Computed values

| crystal | space group | method | absorption of a small sphere in water (400 to 700 nm) [μm²/μm³] | absorption of a small sphere in water (700 to 1350 nm) [μm²/μm³] |
|---|---|---|---|---|
| Sc$_{3}$Ni$_{4}$Zn | #166 | r2SCAN | 20 | 8.0 |
| NiGa$_{3}$ | #62 | r2SCAN | 11 | 3.7 |